| Crystal | Symmetry | Case | Method | Remark | Static relative permittivity | experiment |
|---|---|---|---|---|---|---|
| orthorhombic BaGa2Se4 | Cccm, #66 | - | r²SCAN and r²SCAN+rVV10 | - | 9.1 | - |
| ScGaTeO6 | P-31c | - | DFT-r2SCAN | - | 14.4 | - |
| rhombohedral BaSb2Al2O7 | R32, #155 | uniaxially strained by +2.4% along [11-20], zero transverse strain | DFT-r2SCAN | - | 8.5 | - |
| K2AgVS4 | Fddd | - | r²SCAN and r²SCAN+rVV10 | has imaginary modes | 7.4 | - |
| tetragonal NaAgCaSnS4 | I-4, #82 | - | DFT-r2SCAN | - | 7.1 | - |
| monoclinic MgV2O6 | C2/m, #12 | +1.6% equibiaxial strain in (001), other strain components zero | DFT-r2SCAN | doubtful: this method may have relaxed the cell to another structure than the given one | 11.9 | - |
| Zn2SiO4 | I-42d | - | DFT-r2SCAN | - | 8.9 | Zn2SiO4 (willemite): static permittivity 6.6 (ceramic, millimeter-wave frequency) |
| triclinic SrCaI2Br2 | P-1, #2 | - | DFT-PBEsol | - | 8.0 | - |
| Gd3MnAlS7 | P63 | - | r²SCAN and HSE06 | - | 16.4 | - |
| rhombohedral KMg2BO3Cl2 | R32, #155 | - | DFT-PBEsol | - | 4.6 | - |
| tetragonal NaCuC2 | P4/mmm, #123 | uniaxial [100] strain of +0.5% | DFT-r2SCAN | doubtful | 6.5 | - |
| K2CdBr2Cl2 | C2/m | - | DFT-PBEsol | - | 7.8 | - |
| orthorhombic Cs2AgVS4 | Fddd, #70 | - | r²SCAN and r²SCAN+rVV10 | - | 6.7 | - |
| tetragonal CaMg6VO8 | P4/mmm, #123 | - | r²SCAN+U and HSE06 | - | 12.1 | - |
| triclinic CsGeSe3 | P-1, #2 | lattice parameters set to CsSnSe3 values | DFT-PBEsol | doubtful | 13.4 | - |
| Rb3AuC4N4 | R3c | on the lattice of K3AuC4N4 | DFT-r2SCAN | - | 5.5 | - |
| orthorhombic BaSi6N8O | Imm2, #44 | (001) in-plane biaxial strain of -3.6% | DFT-r2SCAN | - | 10.7 | - |
| CsSiS3 | P-1 | +1.5% uniaxial strain along [100] | DFT-PBEsol | - | 8.7 | - |
| TeSe2 | C2 | - | r²SCAN and r²SCAN+rVV10 | - | 19.8 | - |
| rhombohedral RbKO | R-3m, #166 | - | DFT-PBEsol | - | 9.3 | - |
| cubic Ni4TiGeO8 | F-43m, #216 | - | r²SCAN+U and HSE06 | - | 9.3 | - |